Simulation summary

SrGa2Al2 in I4/mmm; r2SCAN; energy above hull 0.0 meV/atom; cohesive energy 3.37 eV/atom; states at Fermi level 0.27 per eV per atom; unenhanced Sommerfeld coefficient 3.20 mJ/(mol K²); density 4.46 g/cm³
Y10IrAl3 in P63/mmc; r2SCAN; energy above hull 8 meV/atom; cohesive energy 4.62 eV/atom; states at Fermi level 0.90 per eV per atom; unenhanced Sommerfeld coefficient 29.7 mJ/(mol K²); density 4.98 g/cm³; formation energy with spin-orbit coupling -0.395 eV/atom